Computed values

When CsRb3Br8 (Cm) is calculated with hybrid DFT (HSE06), the unit cell volume is 1063 Å³ and the number of formula units Z is 2.
We ran HSE06+D3 on Pt3 S4 Se4 V1 (Pm) and found that its conventional cell volume (Z = 1) is 234.8 Å³.
When F6 Mn2 Sr1 (P3̄1m) is calculated with PET-OMat-S (machine-learned potential), the unit cell volume is 143.0 Å³, the number of formula units Z is 1 and the volume per atom is 15.89 Å³.
We ran r²SCAN+rVV10 on Ti(IO3)4 (P-1) and found that its conventional cell volume is 247.0 Å³ and its number of formula units Z is 1.